{"formula": "Ca2PdSi(010) surface", "sg": "P2_1/m", "case": "slab: large", "xc": "r2SCAN meta-GGA", "r²SCAN adsorption energy of CO [eV]": -1.797}